DFT results

LaAu (space group Cmcm); r2SCAN+rVV10; unit-cell volume (Z = 4) 217.8 Å³
Pb5Hg2S6Se (space group Imm2); PET-OMat-S (machine-learned potential); unit-cell volume (Z = 2) 953.7 Å³
Ni₂GeSi (space group #8); LDA; unit-cell volume 388.2 Å³; number of formula units Z 8
K₄Br₃Cl (space group #221); PBEsol+D3; unit-cell volume 268.5 Å³; number of formula units Z 1
Ag₅Hg₂Cl₉ (space group #2); r2SCAN; unit-cell volume (Z = 1) 385.0 Å³
CdHgZn₂TeSe₃ (space group #8); PBEsol; unit-cell volume 427.0 Å³; number of formula units Z 2
HfSi₅C₆ (space group #156); GFN1-xTB (tight binding); unit-cell volume (Z = 1) 145.2 Å³; volume per atom 12.10 Å³
TlAgSe (space group Pnma); PBE; unit-cell volume (12 atoms) 304.6 Å³